| Formula | Symmetry | Theory | Remark | Result |
|---|---|---|---|---|
| CaPbS$_{2}$ | No. 12 | MS1 | - | cell volume V (24 atoms) 608.8 Å³; volume per atom 25.37 Å³ |
| B4 ZnO | - | PET-OMAD-S+D3(BJ) (machine-learned potential) | - | cell volume V 46.40 Å³; number of atoms in the cell 4; volume per atom 11.60 Å³ |
| Ti$_{2}$CoNiSi$_{4}$ | No. 6 | SevenNet-l3i5 (machine-learned potential) | doubtful: it relaxed to a cell whose proportions differ from the given one's by over 8% | cell volume V (8 atoms) 107.2 Å³ |
| WAl3 | P4/mmm | DFT (r2SCAN) | - | cell volume V 62.18 Å³; number of formula units Z 1 |
| C$_{16}$H$_{26}$Cl$_{2}$N$_{2}$O$_{16}$ | No. 2 | r2SCAN+rVV10 | - | cell volume V (Z = 1) 546.8 Å³ |
| Li$_{3}$BeAsS | No. 129 | DFT (r2SCAN) | - | cell volume V 173.9 Å³; number of formula units Z 2 |
| Zn$_{2}$Be$_{3}$Te$_{5}$ | No. 119 | DFT (PBEsol) | - | cell volume V 485.9 Å³; number of formula units Z 2; volume per atom 24.30 Å³ |
| In$_{4}$SbAs$_{3}$ | No. 221 | LAK | - | cell volume V 206.1 Å³; number of formula units Z 1 |
| AgI3 | R-3m | vdW-DF2 | - | cell volume V (hexagonal axes, Z = 3) 536.1 Å³ |
| MgZnSSe | No. 160 | PET-OMAD-S (machine-learned potential) | - | cell volume V (hexagonal axes) 1078 Å³; number of atoms in the cell 48 |
| Li$_{2}$MgTiO$_{4}$ | No. 121 | hybrid DFT (HSE06) | - | cell volume V (16 atoms) 177.9 Å³ |
| NbRh$_{2}$Hg | No. 139 | DFT-LDA | - | cell volume V 123.2 Å³; number of atoms in the cell 8 |
| PbNbAsO$_{6}$ | No. 149 | DFT (PBE) | - | cell volume V (9 atoms) 127.4 Å³ |
| MgAl$_{2}$SiN$_{4}$ | No. 121 | r2SCAN+rVV10 | - | cell volume V (Z = 2) 166.9 Å³ |
| Na$_{5}$CuSb$_{2}$ | No. 51 | HSE06+D3 | - | cell volume V 359.5 Å³; number of atoms in the cell 16; volume per atom 22.47 Å³ |
| TlBaCeBr$_{6}$ | No. 163 | r2SCAN+U | - | cell volume V 755.3 Å³; number of atoms in the cell 18 |
| LiYS$_{2}$ | No. 141 | PET-OMat-S (machine-learned potential) | - | cell volume V (16 atoms) 329.5 Å³ |
| Hf$_{2}$GeO$_{2}$ | No. 139 | DFT (r2SCAN) | - | cell volume V 142.8 Å³; number of atoms in the cell 10 |
| pseudo-hollandite TlCr$_{5}$Se$_{8}$ | - | DFT (r2SCAN) | - | cell volume V 609.6 Å³; number of atoms in the cell 28 |
| CdMg$_{3}$O$_{4}$ | No. 166 | DFT (PBEsol) | - | cell volume V (hexagonal axes) 246.0 Å³; number of formula units Z 3 |
| MgHfFe4 | F-43m | DFT (r2SCAN) | - | cell volume V 339.9 Å³; number of atoms in the cell 24; volume per atom 14.16 Å³ |
| RhClI$_{2}$ | No. 12 | MACE-MPA-0+D3(BJ) (machine-learned potential) | - | cell volume V (Z = 4) 460.9 Å³ |
| Hf4Ge2SbTe | Amm2 | DFT (r2SCAN) | - | cell volume V (Z = 2) 338.6 Å³ |
| IrAg$_{2}$CuAl$_{2}$ | No. 115 | DFT (PBEsol) | - | cell volume V 104.9 Å³; number of atoms in the cell 6; volume per atom 17.48 Å³ |
| Ga3B2NAs4 | R3m | DFT-LDA | - | cell volume V (hexagonal axes, Z = 3) 486.3 Å³ |
| Rb$_{2}$PtS$_{2}$ | No. 71 | DFT (r2SCAN) | - | cell volume V (10 atoms) 264.3 Å³ |
| thiospinel CuRh$_{2}$S$_{4}$ | - | SCAN | - | cell volume V (Z = 8) 937.4 Å³ |
| NiO | No. 194 | r2SCAN+U | - | cell volume V 110.2 Å³; number of formula units Z 6; volume per atom 9.180 Å³ |
| Ti$_{3}$Ag$_{2}$Ga | No. 123 | optB88-vdW | - | cell volume V (Z = 1) 100.0 Å³ |
| LaThTe2Cl3 | Cmcm | r2SCAN+rVV10 | - | cell volume V (Z = 4) 772.2 Å³ |
| CsFe$_{3}$Te$_{3}$ | No. 147 | DFT (r2SCAN) | - | cell volume V (14 atoms) 405.9 Å³ |
| Li$_{4}$Ni$_{5}$Al$_{9}$ | No. 164 | DFT (PBEsol) | - | cell volume V (18 atoms) 221.0 Å³; volume per atom 12.28 Å³ |